Simulation summary

With DFT-r2SCAN, we obtain for Ba3NdRu2O9 in P63/m a mean force-constant self-term for Ba of 73 N/m, a mean force-constant self-term for Nd of 248 N/m, a mean force-constant self-term for Ru of 560 N/m and a mean force-constant self-term for O of 165 N/m.

With DFT-r2SCAN, we obtain for Cs2UO4 in I4/mmm a mean force-constant self-term for Cs of 43 N/m, a mean force-constant self-term for U of 623 N/m and a mean force-constant self-term for O of 136 N/m.

With DFT-r2SCAN, we obtain for Al₄BaS₇ in Pmn2₁, orthorhombic a mean force-constant self-term for Ba of 25 N/m, a mean force-constant self-term for Al of 215 N/m and a mean force-constant self-term for S of 153 N/m.

Calculations on Ba3SrZn2W2O12 in R3m with DFT-r2SCAN yield a mean force-constant self-term for Ba of 120 N/m, a mean force-constant self-term for Sr of 64 N/m, a mean force-constant self-term for Zn of 114 N/m, a mean force-constant self-term for W of 612 N/m and a mean force-constant self-term for O of 188 N/m.

With DFT-r2SCAN, we obtain for ScYGe₂O₇ in C2, monoclinic a mean force-constant self-term for Y of 236 N/m, a mean force-constant self-term for Sc of 254 N/m, a mean force-constant self-term for Ge of 584 N/m and a mean force-constant self-term for O of 259 N/m.

With DFT-r2SCAN, we obtain for modified-fluorite RuO₂ a mean force-constant self-term for Ru of 454 N/m and a mean force-constant self-term for O of 254 N/m.

Calculations on HoO₃H₃ in P6₃/m, hexagonal with DFT-r2SCAN yield a mean force-constant self-term for Ho of 244 N/m, a mean force-constant self-term for O of 380 N/m and a mean force-constant self-term for H of 286 N/m.

Calculations on Cs4Au6S5 in P31m with r2SCAN+rVV10 yield a mean force-constant self-term for Cs of 28 N/m, a mean force-constant self-term for Au of 131 N/m and a mean force-constant self-term for S of 153 N/m.

Calculations on AlSiTe in R3̄m, rhombohedral with r2SCAN+rVV10 yield a mean force-constant self-term for Al of 148 N/m, a mean force-constant self-term for Si of 182 N/m and a mean force-constant self-term for Te of 122 N/m.

Calculations on ordered In₀.₅Al₀.₅O in R3̄m, rhombohedral with DFT-r2SCAN yield a mean force-constant self-term for In of 147 N/m, a mean force-constant self-term for Al of 293 N/m and a mean force-constant self-term for O of 233 N/m.

With DFT-r2SCAN, we obtain for NbBaO₂N in P4mm, tetragonal a mean force-constant self-term for Ba of 109 N/m, a mean force-constant self-term for Nb of 477 N/m, a mean force-constant self-term for O of 163 N/m and a mean force-constant self-term for N of 253 N/m.

Calculations on InNaBr₄ in P2₁2₁2₁, orthorhombic with r2SCAN+rVV10 yield a mean force-constant self-term for Na of 20 N/m, a mean force-constant self-term for In of 174 N/m and a mean force-constant self-term for Br of 66 N/m.